## CH9Cl2N5 (P21/c)
r²SCAN+SOC results
r2SCAN Eg w/ SOC: 5.26 eV